Within PET-OMat-S (machine-learned potential), quaternary Heusler MnCoNiSn is found to have a unit-cell volume of 219.4 Å³ and a number of atoms in the cell of 16. Within r²SCAN, Sc6NiGa3 in P21/m is found to have a unit-cell volume of 389.4 Å³ and a number of formula units Z of 2. sodium hexatitanate in C2/m was studied in r2SCAN+rVV10, where its unit-cell volume equals 507.4 Å³ and its number of atoms in the cell equals 42. Cu2GaInO4 in P-3m1 was studied in r²SCAN, where its unit-cell volume (8 atoms) equals 98.61 Å³. Within PBEsol, lanthanum oxytelluride in I4/mmm is found to have a unit-cell volume of 215.8 Å³ and a number of atoms in the cell of 10. Within HSE06, Mg3Ta2TiOs6 in Cmmm is found to have a unit-cell volume (Z = 2) of 363.1 Å³. RuCuAl2 in R3m was studied in PET-OMat-S (machine-learned potential), where its unit-cell volume (hexagonal axes, Z = 3) equals 169.3 Å³. Within PBE, LuRuB4 in P-62m is found to have a unit-cell volume of 183.6 Å³ and a number of atoms in the cell of 18. Within r²SCAN, YAuIn5 in P4/mmm is found to have a unit-cell volume (7 atoms) of 170.7 Å³ and a volume per atom of 24.39 Å³. MgTiHgGa in Pmmm was studied in LDA, where its unit-cell volume equals 67.29 Å³, its number of formula units Z equals 1 and its volume per atom equals 16.82 Å³. Within r²SCAN, SrFe7Sc15InS32 in Cm is found to have a unit-cell volume (112 atoms) of 2383 Å³ and a volume per atom of 21.28 Å³. Within r²SCAN, Ba3TiTc2O9 in P4/mmm is found to have a unit-cell volume of 194.7 Å³ and a number of formula units Z of 1.